Simulation summary

DFT-LDA predicts that beta-SnSe [Cmcm] has a unit cell volume of 204.0 Å³, a number of formula units Z of 4 and a volume per atom of 25.49 Å³.
DFT (PBEsol) gives Ba3HfTiO7 [I4mm, No. 107] a unit cell volume of 357.4 Å³ and a number of atoms in the cell of 24.
PET-MAD-S 1.6 (machine-learned potential) gives In6P5As [Cm, No. 8] a unit cell volume (24 atoms) of 627.9 Å³.
r2SCAN+U predicts that Fe2O3 (ferric oxide) [Imm2, No. 44] has a unit cell volume of 162.1 Å³, a number of formula units Z of 2 and a volume per atom of 16.21 Å³.
PBE+U gives KCo2Nb3O10 [P4/mmm, No. 123] a unit cell volume (16 atoms) of 235.8 Å³ and a volume per atom of 14.74 Å³.
DFT (PBE) predicts that MnFeCoPd [Amm2, No. 38] has a unit cell volume (16 atoms) of 212.2 Å³ and a volume per atom of 13.26 Å³.
PBE+D3(BJ) predicts that Na4MgTe2BrCl [I4mm, No. 107] has a unit cell volume of 469.0 Å³ and a number of atoms in the cell of 18.
PBE+D4 gives MgZnSe2 [R3m, No. 160] a unit cell volume (hexagonal axes) of 296.8 Å³, a number of formula units Z of 3 and a volume per atom of 24.73 Å³.
PET-MAD-S 1.6 (machine-learned potential) gives PbSn2S2Te [Cmc21, No. 36] a unit cell volume of 740.8 Å³, a number of formula units Z of 4 and a volume per atom of 30.87 Å³.
r2SCAN meta-GGA gives RaOs2O6 [P-31m, No. 162] a unit cell volume of 142.5 Å³ and a number of atoms in the cell of 9.
DFT-LDA predicts that L12 NiAu3 [Pm-3m, No. 221] has a unit cell volume of 60.28 Å³ and a number of atoms in the cell of 4.
PET-OMat-S (machine-learned potential) gives CrMnAs [P4/nmm, No. 129] a unit cell volume of 86.38 Å³ and a number of formula units Z of 2.